{"formula": "monoclinic Fe6N", "sg": "No. 12", "xc": "r²SCAN", "formation enthalpy [eV atom⁻¹]": -0.02}